DFT results

film of Cmce Ba$_{2}$PdF$_{6}$(100) on P4/nmm PrOCl(001) / r2SCAN+rVV10 with HSE06 band edges (remark: 4f levels left out) / valence band offset E$_{v}$(Ba$_{2}$PdF$_{6}$) − E$_{v}$(PrOCl): -0.883 eV / conduction band offset E$_{c}$(Ba$_{2}$PdF$_{6}$) − E$_{c}$(PrOCl): -2.75 eV
film of Fm-3m LiCl(100) on Immm Rb$_{2}$PtS$_{2}$(011), lattice match 2 / r2SCAN+rVV10 with HSE06 band edges / valence band offset E$_{v}$(LiCl) − E$_{v}$(Rb$_{2}$PtS$_{2}$): -3.16 eV / conduction band offset E$_{c}$(LiCl) − E$_{c}$(Rb$_{2}$PtS$_{2}$): 2.33 eV
film of I-42d CuInTe$_{2}$(103) on I-42d AgGaTe$_{2}$(103), lattice match 2 / r2SCAN+rVV10 (remark: not checked against measurements) / valence band offset E$_{v}$(CuInTe$_{2}$) − E$_{v}$(AgGaTe$_{2}$): 0.29 eV / conduction band offset E$_{c}$(CuInTe$_{2}$) − E$_{c}$(AgGaTe$_{2}$): -0.03 eV
film of Pmmn CrSBr(001) on I4/mmm La$_{2}$O$_{2}$Te(101) / r2SCAN+rVV10 with HSE06 band edges / valence band offset E$_{v}$(CrSBr) − E$_{v}$(La$_{2}$O$_{2}$Te): -1.78 eV / conduction band offset E$_{c}$(CrSBr) − E$_{c}$(La$_{2}$O$_{2}$Te): -2.66 eV